Computed values

We ran r²SCAN on hexagonal BLaPt₂ (space group P6₂22, No. 180) and found that its phonon cutoff frequency is 628 cm^-1, its ⟨ωph⟩ is 199 cm^-1, its Debye temp. (from avg. phonon frequency) is 381 K, its maximum phonon gap is 244 cm^-1, its energy of zero-point lattice vibrations is 36.9 meV atom⁻¹ and its isochoric specific heat capacity (298 K) is 0.165 kJ/(kg K). We ran r²SCAN on LiTa3O8 (space group P21/c) and found that its phonon cutoff frequency is 928 cm^-1, its maximum ωLO(Γ) is 927 cm^-1, its ⟨ωph⟩ is 378 cm^-1, its Debye temp. (from avg. phonon frequency) is 726 K, its maximum phonon gap is 98 cm^-1 and its energy of zero-point lattice vibrations is 70.4 meV atom⁻¹.